Calculated properties

- monoclinic InAlHgSe2Te2 [No. 5]: DFT (r2SCAN) E_form -0.57 eV per atom
- trigonal VHf3C2Si2 [No. 156]: PET-OMat-S (machine-learned potential) E_form -0.71 eV per atom
- tetragonal AlZnCa4 [No. 123]: DFT (r2SCAN) E_form -0.17 eV per atom
- monoclinic EuFr2P2O7 [No. 15]: DFT (r2SCAN) E_form -2.65 eV per atom
- orthorhombic Al2SiO5 [No. 58]: hybrid DFT (HSE06) E_form -3.07 eV per atom [experiment: formation enthalpy = -2592 kJ/mol (andalusite, 298.15 K)]
- orthorhombic Pb3SnSe2Te2 [No. 65]: DFT (LDA) (remark: doubtful: it includes the strain energy of another functional's geometry) E_form -0.43 eV per atom
- trigonal AlSc3O6 [No. 164]: DFT (r2SCAN) E_form -3.42 eV per atom
- tetragonal SnAg8 [No. 139]: PET-OMAD-S (machine-learned potential) E_form -0.01 eV per atom